Ta3InC in Cmcm was studied in DFT-r2SCAN, where its shear modulus equals 76.1 GPa, its Young's modulus equals 202 GPa, its Poisson ratio equals 0.33, its density equals 13.9 g/cm³, its hydrostatic bulk modulus equals 191 GPa and its universal anisotropy index equals 0.63.
Within DFT-PBEsol, A15 SnMo3 in No. 223 is found to have a shear modulus of 110 GPa and a Young's modulus of 287 GPa.